At the r2SCAN+rVV10 level, amorphous Si–O–N (41.8 at.% Si, 7.6 at.% O and 50.7 at.% N) (remark: a learned potential made the glass) shows a harmonic phonon specific heat at 500 K of 0.955 J/g·K and a harmonic phonon specific heat at 600 K of 1.03 J/g·K. According to r2SCAN+rVV10, amorphous Ba₁₄.₉Zr₁₂.₉La₁₂.₅O₅₉.₆ (remark: a learned potential made the glass) has a harmonic phonon specific heat at 100 K of 0.183 J/g·K, a harmonic phonon specific heat at 150 K of 0.252 J/g·K, a harmonic phonon specific heat at 200 K of 0.300 J/g·K, a harmonic phonon specific heat at 250 K of 0.331 J/g·K, a harmonic phonon specific heat at 300 K of 0.353 J/g·K and a harmonic phonon specific heat at 400 K of 0.379 J/g·K. According to r2SCAN+rVV10, amorphous GeAsSe (atomic ratio Ge:As:Se = 38:29:33) (remark: a learned potential made the glass) has a harmonic phonon specific heat at 100 K of 0.221 J/g·K, a harmonic phonon specific heat at 150 K of 0.270 J/g·K, a harmonic phonon specific heat at 200 K of 0.293 J/g·K, a harmonic phonon specific heat at 250 K of 0.306 J/g·K, a harmonic phonon specific heat at 300 K of 0.313 J/g·K and a harmonic phonon specific heat at 400 K of 0.320 J/g·K. At the r2SCAN+rVV10 level, amorphous GeTeSe (atomic ratio Ge:Te:Se = 30:22:48) (remark: a learned potential made the glass) shows a harmonic phonon specific heat at 500 K of 0.279 J/g·K and a harmonic phonon specific heat at 600 K of 0.280 J/g·K. According to r2SCAN+rVV10, amorphous Ta₁₈.₉Al₇.₅Ge₅O₆₈.₆ (remark: a learned potential made the glass) has a harmonic phonon specific heat at 500 K of 0.424 J/g·K and a harmonic phonon specific heat at 600 K of 0.441 J/g·K. At the r2SCAN+rVV10 level, amorphous Al₁₄.₆Si₁₄.₆K₁₀.₄Sr₂.₁O₅₈.₃ (remark: a learned potential made the glass; the cells have voids) shows a harmonic phonon specific heat at 100 K of 0.308 J/g·K, a harmonic phonon specific heat at 150 K of 0.444 J/g·K, a harmonic phonon specific heat at 200 K of 0.554 J/g·K, a harmonic phonon specific heat at 250 K of 0.643 J/g·K, a harmonic phonon specific heat at 300 K of 0.716 J/g·K and a harmonic phonon specific heat at 400 K of 0.823 J/g·K. At the DFT-r2SCAN level, WCoTa glass (atomic ratio W:Co:Ta = 58:27:15) (remark: a learned potential made the glass) shows a harmonic phonon specific heat at 100 K of 0.114 J/g·K, a harmonic phonon specific heat at 150 K of 0.139 J/g·K, a harmonic phonon specific heat at 200 K of 0.150 J/g·K, a harmonic phonon specific heat at 250 K of 0.155 J/g·K, a harmonic phonon specific heat at 300 K of 0.159 J/g·K and a harmonic phonon specific heat at 400 K of 0.162 J/g·K. At the r2SCAN+rVV10 level, amorphous Si₂₂.₈Mg₁₅.₈O₆₁.₄ (remark: a learned potential made the glass) shows a harmonic phonon specific heat at 100 K of 0.274 J/g·K, a harmonic phonon specific heat at 150 K of 0.446 J/g·K, a harmonic phonon specific heat at 200 K of 0.587 J/g·K, a harmonic phonon specific heat at 250 K of 0.700 J/g·K, a harmonic phonon specific heat at 300 K of 0.792 J/g·K and a harmonic phonon specific heat at 400 K of 0.925 J/g·K. According to r2SCAN+rVV10, amorphous GeSbTe (atomic ratio Ge:Sb:Te = 22:43:35) (remark: a learned potential made the glass) has a harmonic phonon specific heat at 100 K of 0.177 J/g·K, a harmonic phonon specific heat at 150 K of 0.198 J/g·K, a harmonic phonon specific heat at 200 K of 0.207 J/g·K, a harmonic phonon specific heat at 250 K of 0.212 J/g·K, a harmonic phonon specific heat at 300 K of 0.215 J/g·K and a harmonic phonon specific heat at 400 K of 0.217 J/g·K. At the r2SCAN+rVV10 level, amorphous Zn₂₅.₄Sn₁₃.₆Al₃.₄O₅₇.₆ (remark: a learned potential made the glass) shows a harmonic phonon specific heat at 100 K of 0.200 J/g·K, a harmonic phonon specific heat at 150 K of 0.291 J/g·K, a harmonic phonon specific heat at 200 K of 0.360 J/g·K, a harmonic phonon specific heat at 250 K of 0.412 J/g·K, a harmonic phonon specific heat at 300 K of 0.450 J/g·K and a harmonic phonon specific heat at 400 K of 0.497 J/g·K. At the r2SCAN+rVV10 level, amorphous Zr₁₈Hf₉Ti₆.₃O₆₆.₇ (remark: a learned potential made the glass) shows a harmonic phonon specific heat at 100 K of 0.157 J/g·K, a harmonic phonon specific heat at 150 K of 0.246 J/g·K, a harmonic phonon specific heat at 200 K of 0.316 J/g·K, a harmonic phonon specific heat at 250 K of 0.368 J/g·K, a harmonic phonon specific heat at 300 K of 0.406 J/g·K and a harmonic phonon specific heat at 400 K of 0.454 J/g·K. At the r2SCAN+rVV10 level, amorphous SiBN:H (29 at.% Si, 42 at.% B, 13 at.% N and 16 at.% H, mass density 2.162 g cm⁻³) (remark: a learned potential made the glass) shows a harmonic phonon specific heat at 100 K of 0.244 J/g·K, a harmonic phonon specific heat at 150 K of 0.437 J/g·K, a harmonic phonon specific heat at 200 K of 0.620 J/g·K, a harmonic phonon specific heat at 250 K of 0.781 J/g·K, a harmonic phonon specific heat at 300 K of 0.917 J/g·K and a harmonic phonon specific heat at 400 K of 1.12 J/g·K. At the r2SCAN+rVV10 level, amorphous Ti₁₇.₁Lu₁₄.₃Zr₄.₃O₆₄.₃ (remark: a learned potential made the glass) shows a harmonic phonon specific heat at 100 K of 0.160 J/g·K, a harmonic phonon specific heat at 150 K of 0.245 J/g·K, a harmonic phonon specific heat at 200 K of 0.312 J/g·K, a harmonic phonon specific heat at 250 K of 0.362 J/g·K, a harmonic phonon specific heat at 300 K of 0.398 J/g·K and a harmonic phonon specific heat at 400 K of 0.444 J/g·K. At the DFT-r2SCAN level, CoFeB glass (atomic ratio Co:Fe:B = 50:36:14) (remark: a learned potential made the glass) shows a harmonic phonon specific heat at 500 K of 0.465 J/g·K and a harmonic phonon specific heat at 600 K of 0.472 J/g·K. At the r2SCAN+rVV10 level, a-(Al2O3)0.346(Nb2O5)0.228(HfO2)0.425 (remark: a learned potential made the glass) shows a harmonic phonon specific heat at 100 K of 0.159 J/g·K, a harmonic phonon specific heat at 150 K of 0.252 J/g·K, a harmonic phonon specific heat at 200 K of 0.329 J/g·K, a harmonic phonon specific heat at 250 K of 0.390 J/g·K, a harmonic phonon specific heat at 300 K of 0.437 J/g·K and a harmonic phonon specific heat at 400 K of 0.499 J/g·K.